Calculated properties

## AgCuBr4 in P-1
r2SCAN+rVV10 results
cell volume V (Z = 2): 309.7 Å³

## IrCo5Ni4 in P3m1, trigonal
SevenNet-0 (machine-learned potential) results
cell volume V: 114.5 Å³
number of formula units Z: 1

## Hg3Al2Cl8 in P-1, triclinic
r2SCAN+D4 results
unit cell volume: 353.3 Å³
number of formula units Z: 1
volume per atom: 27.18 Å³

## Nb3WCN3 in P3m1, trigonal
r2SCAN+D3(BJ)-ATM results
conventional cell volume (8 atoms): 85.71 Å³